Calculated properties

crystal & space group & method & remark & result \\
\hline
Zr4AuIn3 & P4/mmm, tetragonal & r²SCAN & - & unit cell volume 170.4 Å³; number of formula units Z 1 \\
Mg2SnSiO6 & Cc, monoclinic & PBEsol & - & unit cell volume 444.6 Å³; number of formula units Z 4 \\
Pb2NbO2(SeO3)2Cl & P21, monoclinic & r2SCAN+D4 & - & volume of the unit cell 460.9 Å³; number of atoms in the cell 28; volume per atom 16.46 Å³ \\
Zr2Ru3PdSi2Ge & Amm2, orthorhombic & r²SCAN & - & cell volume V (18 atoms) 278.4 Å³ \\
Ba2Mg2AgAu3Zn2 & C2 & MACE-MPA-0 (machine-learned potential) & - & volume of the conventional unit cell (Z = 2) 491.7 Å³ \\
chalcopyrite ZnSnAs2 & - & PET-OMat-S (machine-learned potential) & - & cell volume (16 atoms) 421.4 Å³ \\
PtRhCu2 & R3m, rhombohedral & PBEsol & - & unit cell volume (hexagonal axes, Z = 3) 156.0 Å³ \\
ZnPtF6 & R-3, rhombohedral & PET-OMat-S (machine-learned potential) & - & unit cell volume (hexagonal axes, Z = 3) 317.6 Å³ \\
brookite TiO2 & - & PBEsol & - & conventional cell volume 255.3 Å³; number of formula units Z 8; volume per atom 10.64 Å³ \\
NiAs-type MgSe & P63/mmc & LDA & - & cell volume V (4 atoms) 78.90 Å³ \\
C14H12O2Se & C2/c, monoclinic & r2SCAN+rVV10 & - & unit cell volume (116 atoms) 1123 Å³ \\
TiCoPt2Al2 & Pm, monoclinic & r²SCAN & - & unit cell volume (6 atoms) 83.84 Å³ \\
In2Cr4O9 & Pbam, orthorhombic & PBE+U & - & unit-cell volume 372.3 Å³; number of formula units Z 2 \\
MoPt & Pmma, orthorhombic & revPBE & - & unit cell volume 62.12 Å³; number of formula units Z 2; volume per atom 15.53 Å³ \\
GeBiGaTe4 & I-4m2, tetragonal & PET-OMAD-S (machine-learned potential) & - & unit cell volume (Z = 2) 407.9 Å³; volume per atom 29.14 Å³ \\
Ti5Si & Cmmm & PBEsol & doubtful: it relaxed to a cell whose proportions differ from the given one's by over 8% & cell volume 187.0 Å³; number of atoms in the cell 12 \\
Rb2PbCl6 & Fm-3m, cubic & r²SCAN & - & volume of the unit cell (Z = 4) 1084 Å³ \\
Ti2NbSi2 & P4/mbm, tetragonal & PET-OMat-S (machine-learned potential) & - & unit cell volume 155.8 Å³; number of atoms in the cell 10 \\
KMgIrH6 & P3m1, trigonal & r²SCAN & - & cell volume V 154.3 Å³; number of formula units Z 1 \\
SrHg2In & Cmcm, orthorhombic & r2SCAN+rVV10 & - & volume of the unit cell (16 atoms) 421.8 Å³; volume per atom 26.36 Å³ \\
LiCu3 & Pm-3m & HSE12s & - & cell volume (4 atoms) 49.71 Å³; volume per atom 12.43 Å³ \\
PtAgIr6 & P4/mmm, tetragonal & r2SCAN+SOC & - & volume of the conventional unit cell 117.5 Å³; number of formula units Z 1 \\
layered perovskite Li2La2Ti3O10 & - & PBEsol & - & unit-cell volume 385.9 Å³; number of atoms in the cell 34 \\
PbGe7 & P3m1, trigonal & GFN1-xTB (tight binding) & - & cell volume V 209.5 Å³; number of formula units Z 1 \\